crystal	symmetry	case	method	result	experimental value
Ti2SbTe2	R-3m	two-dimensional structure, number of layers: 1	PBEsol+DMFT	Sommerfeld coefficient γ 9.280 mJ/(mol K²)	-
TiNbVSn	P4/nmm	double counting: fixed, bands: pbesol, kelvin: 600	PBEsol+DMFT at 600 K with a fixed double counting	smaller of the magnetic-ion shares of the valence and conduction band edge states in DMFT, taken as 0 when no gap exists or a wide band sets it 0.00 %; electronic heat capacity coefficient by DMFT 6.8 mJ/(mol K²)	-
Chevrel-phase PbMo6Se8	-	-	r²SCAN	ΔE_hull 1 meV atom⁻¹; cohesive energy Ec 4.40 eV/atom; density of states at the Fermi level 0.47 per eV per atom; band value of the electronic specific heat coefficient 16.7 mJ/(mol K²); volumetric mass density 7.25 g/cc; ΔEf with SOC -0.597 eV/atom	Sommerfeld coefficient 28.1 mJ/(mol K²) (Chevrel phase); Pb0.5Mo3Se4 (alloy, rhombohedral, R-3): density 7.44 g/cm³ (calculated from X-ray cell)
LaCuH4	P21/m	-	r²SCAN	ΔE_hull 11 meV atom⁻¹; cohesive energy Ec 3.31 eV/atom; density of states at the Fermi level 0.04 per eV per atom; band value of the electronic specific heat coefficient 0.66 mJ/(mol K²); volumetric mass density 5.71 g/cc	-